DFT (r2SCAN) gives tetragonal BeSnP2 (I-42d, #122) a Frohlich parameter (hole) of 0.19 and an electron Fröhlich coupling constant of 0.21.
DFT (r2SCAN) gives hexagonal PrCl2F (P6_3/mmc, #194) a Frohlich parameter (hole) of 4.4 and an electron Fröhlich coupling constant of 4.2.
DFT (r2SCAN) gives orthorhombic Bi2Al4O9 (Pbam, #55) a Frohlich parameter (hole) of 4.0 and an electron Fröhlich coupling constant of 2.0.
DFT (r2SCAN) gives cubic Sr6TiO8 (Fm-3m, #225) a Frohlich parameter (hole) of 4.7 and an electron Fröhlich coupling constant of 3.9.
DFT (r2SCAN) predicts that BaNiO2 (Cmcm) has a Frohlich parameter (hole) of 5.6 and an electron Fröhlich coupling constant of 4.8.
DFT (r2SCAN) gives monoclinic Cu2SiSe3 (Cc, #9) a Frohlich parameter (hole) of 0.24 and an electron Fröhlich coupling constant of 0.11.